Simulation summary

MACE-MPA-0 (machine-learned potential) predicts that TaIrSi2 in Pmn21 has a cell volume of 113.1 Å³ and a number of atoms in the cell of 8.

HSE06 gives SnSi$_{53}$ in F-43m, cubic a cell volume (Z = 4) of 4396 Å³.

r2SCAN gives Mg2CuGa in P21/m a cell volume of 138.0 Å³, a number of formula units Z of 2 and a volume per atom of 17.25 Å³.

HSE06 gives PdAg in Fddd a cell volume (16 atoms) of 259.6 Å³.

PBE+D3 predicts that wurtzite GaAs in P63mc has a cell volume (Z = 2) of 93.97 Å³ and a volume per atom of 23.49 Å³.

r²SCANh gives chalcopyrite zinc silicon arsenide a cell volume (Z = 4) of 342.2 Å³.

rigid-ion Morse (force field) gives argutite (germania) a cell volume (6 atoms) of 56.42 Å³.

RPBE predicts that β-magnesium silicide has a cell volume (12 atoms) of 266.8 Å³.

LAK gives cubic BAs in F-43m a cell volume of 112.4 Å³ and a number of atoms in the cell of 8.

LDA gives Ni$_{6}$PGa$_{2}$ in P-62m, hexagonal a cell volume (9 atoms) of 98.84 Å³.

PET-OMat-S (machine-learned potential) gives MoRu in P-6m2, hexagonal a cell volume (2 atoms) of 29.47 Å³.

r2SCAN gives Ti4CdSiC2 in P-6m2 a cell volume of 111.0 Å³ and a number of atoms in the cell of 8.

r2SCAN gives Ag$_{2}$BiAlSe$_{4}$ in C2/m, monoclinic a cell volume (16 atoms) of 358.7 Å³.

LDA gives B11 TiAu a cell volume of 64.44 Å³ and a number of atoms in the cell of 4.

r2SCAN gives CoGa$_{4}$Al in I4/mcm, tetragonal a cell volume (24 atoms) of 367.7 Å³.

r2SCAN gives Sr$_{2}$PdPt$_{4}$Sn$_{3}$ in P-4m2, tetragonal a cell volume of 221.8 Å³, a number of formula units Z of 1 and a volume per atom of 22.18 Å³.